{"compound": "Sn4OF6", "space_group": "P2_12_12_1, #19", "method": "SevenNet-l3i5 (machine-learned potential)", "unit cell volume (44 atoms) [Å³]": 927.8}
{"compound": "Sn2Ge3C3", "space_group": "Pm, #6", "method": "DFT-LDA", "remark": "doubtful: it relaxed to a cell whose proportions differ from the given one's by over 8%", "unit cell volume [Å³]": 127.8, "number of formula units Z": 1}
{"compound": "ordered Cs2Na0.5Li1.5SiO4", "space_group": "P1, #1", "method": "MACE-MPA-0 (machine-learned potential)", "unit cell volume (18 atoms) [Å³]": 315.1}
{"compound": "In3Al2PAs4", "space_group": "Imm2", "method": "HSE06 hybrid DFT", "unit cell volume [Å³]": 510.6, "number of formula units Z": 2}
{"compound": "MoRh4Ir intermetallic", "space_group": "Cmmm, #65", "method": "r2SCAN meta-GGA", "unit cell volume [Å³]": 168.7, "number of formula units Z": 2}
{"compound": "NaLiAuIn intermetallic", "space_group": "F-43m, #216", "method": "r2SCAN meta-GGA", "unit cell volume [Å³]": 307.7, "number of atoms in the cell": 16}
{"compound": "SbAs", "space_group": "R3m", "method": "r2SCAN meta-GGA", "unit cell volume (hexagonal axes) [Å³]": 158.9, "number of atoms in the cell": 6}
{"compound": "C16H8Se3", "space_group": "P2_12_12_1, #19", "method": "SevenNet-l3i5+D3(BJ) (machine-learned potential)", "unit cell volume [Å³]": 1199, "number of formula units Z": 4}
{"compound": "Ba3SiSe", "space_group": "Imma", "method": "r2SCAN meta-GGA", "unit cell volume [Å³]": 871.7, "number of formula units Z": 4, "volume per atom [Å³]": 43.58}
{"compound": "SrPdSe (strontium palladium selenide)", "space_group": "I4_1md, #109", "method": "DFT (PBEsol)", "unit cell volume [Å³]": 276.1, "number of formula units Z": 4, "volume per atom [Å³]": 23.01}
{"compound": "MgLiTe2", "space_group": "Amm2", "method": "HSE06 hybrid DFT", "unit cell volume [Å³]": 224.4, "number of atoms in the cell": 8, "volume per atom [Å³]": 28.05}
{"compound": "Pb2CdI6 (lead cadmium iodide)", "space_group": "P-31m, #162", "method": "DFT-LDA", "unit cell volume (Z = 1) [Å³]": 340.2}